crystal, space group, system, method, result
Sc3RhO6, R-3, -, r²SCAN shifted to the HSE06 gap, long-wavelength index of refraction 2.12; optical dielectric constant 4.50; 589 nm refractive index 2.17; birefringence in the long-wavelength limit 0.012; birefringence at a wavelength of 589 nm 0.012; Vd 30
Cu2MgSnTe4, I-4, "Zn on Cu's site, site 2a at 0 0 0, in the growth that favours it most", r²SCAN+rVV10 with HSE06 band edges, "defect formation energy ΔHD,q (q = +1, EF = EV) -0.06 eV; defect formation energy ΔHD,q (q = 0, EF = EV) 0.63 eV"